Calculations on tetragonal Y4AuZn (P4/mmm) with DFT-PBEsol yield an average volume per atom of 25.4 Å3/atom.
With a fit to the RPA's screening (on r2SCAN's bands), we obtain for monoclinic InGaO3 (C2/m) a screening wavenumber of 1.41 Å⁻¹.
With DFT-r2SCAN, we obtain for orthorhombic Cu2SiS3 (Fdd2) a mean vibrational wavenumber of the Cu sublattice of 117 cm-1, a mean vibrational wavenumber of the Si sublattice of 363 cm-1 and a mean vibrational wavenumber of the S sublattice of 285 cm-1.
With r2SCAN+U, we obtain for rhombohedral BeCo2Al6O12 (R-3m) a ΔEf of -2.99 eV atom⁻¹.
Calculations on tetragonal LaYCu2Bi4 (P4mm) with r2SCAN+rVV10 yield a lanthanum 5d occupation number per atom of 2.3, a band center ε_5d − EF of occupied La states of -2.56 eV, a lanthanum 4f occupation number per atom of 0.2, a band center ε_4f − EF of occupied La states of -1.55 eV, an yttrium 4d occupation number per atom of 2.1 and a copper 3d occupation number per atom of 9.8.
Calculations on a neutral H interstitial in Ca2NH (Fd-3m) (32-atom cell) with DFT-r2SCAN yield a largest local spin magnetic moment μ_spin of 0.169 Bohr magnetons.
Calculations on monoclinic C6H18I2N2 (P2_1/c) with r2SCAN+rVV10 yield a ΔEf of -0.28 eV atom⁻¹.
Calculations on monoclinic CuAuF5 (C2/c) with DFT-HSE06 yield a calculated electronic band gap of 3.91 eV.